With r²SCAN+rVV10, we obtain for zinc monoantimonide (ZnSb) (P-1) a DOS(E_F) (with SOC) of 0.07 per eV per atom.